Simulation summary

ordered Zr0.5Ti0.5O2 (P1) / r²SCAN (remark: signs depend on the cell's orientation) / optical-phonon contribution to the Pockels tensor element r22: -2.73 pm/V / optical-phonon contribution to the Pockels tensor element r23: -2.05 pm/V / optical-phonon contribution to the Pockels tensor element r33: 1.53 pm/V / optical-phonon contribution to the Pockels tensor element r43: -0.84 pm/V / optical-phonon contribution to the Pockels tensor element r53: -0.92 pm/V / optical-phonon contribution to the Pockels tensor element r32: -0.66 pm/V
ordered CuIn0.5Al0.5SeS (C2) / r²SCAN (remark: signs depend on the cell's orientation) / optical-phonon contribution to the Pockels tensor element r32: -1.13 pm/V / optical-phonon contribution to the Pockels tensor element r43: -0.99 pm/V / optical-phonon contribution to the Pockels tensor element r41: 0.10 pm/V / optical-phonon contribution to the Pockels tensor element r63: 0.16 pm/V / optical-phonon contribution to the Pockels tensor element r52: 0.15 pm/V / optical-phonon contribution to the Pockels tensor element r61: 1.26 pm/V
Y4AgBiS8 (R3m) / r²SCAN and r²SCAN+rVV10 (remark: signs depend on the cell's orientation) / optical-phonon contribution to the Pockels tensor element r33: 4.09 pm/V / optical-phonon contribution to the Pockels tensor element r13: 0.59 pm/V / optical-phonon contribution to the Pockels tensor element r51: 0.26 pm/V / optical-phonon contribution to the Pockels tensor element r22: 1.29 pm/V
Ag3TaSe3S (R3m) / r²SCAN and r²SCAN+rVV10 (remark: signs depend on the cell's orientation) / optical-phonon contribution to the Pockels tensor element r22: 0.20 pm/V / optical-phonon contribution to the Pockels tensor element r33: -0.28 pm/V / optical-phonon contribution to the Pockels tensor element r13: 0.21 pm/V / optical-phonon contribution to the Pockels tensor element r51: 0.02 pm/V
rhombohedral alite (Ca3SiO5) / r²SCAN (remark: signs depend on the cell's orientation) / optical-phonon contribution to the Pockels tensor element r13: 0.70 pm/V / optical-phonon contribution to the Pockels tensor element r51: -0.44 pm/V / optical-phonon contribution to the Pockels tensor element r33: 0.31 pm/V / optical-phonon contribution to the Pockels tensor element r22: 0.16 pm/V
BaSnSi3O9 (P-6c2) / r²SCAN (remark: signs depend on the cell's orientation) / optical-phonon contribution to the Pockels tensor element r22: -0.70 pm/V
ordered Hg0.5Zn0.5S (Cm) / r²SCAN (remark: signs depend on the cell's orientation) / optical-phonon contribution to the Pockels tensor element r42: 6.34 pm/V / optical-phonon contribution to the Pockels tensor element r11: -4.55 pm/V / optical-phonon contribution to the Pockels tensor element r23: 2.02 pm/V / optical-phonon contribution to the Pockels tensor element r62: 2.85 pm/V / optical-phonon contribution to the Pockels tensor element r31: 2.30 pm/V / optical-phonon contribution to the Pockels tensor element r21: 1.84 pm/V